Computed values

Crystal  Space group  Theory  Interband ε2 (0.5 eV)  Interband ε2 (0.75 eV)  Interband ε2 (1 eV)  Interband ε2 (1.25 eV)  Interband ε2 (1.5 eV)  Interband ε2 (2 eV)
MgPt6B3  Cm  DFT (r2SCAN)  57  56  53  45  37  23